Calculated properties

1. InGaSe2 (space group R3m): PET-OMAD-S (machine-learned potential) (remark: without LO-TO splitting) highest zone-center phonon 194 cm-1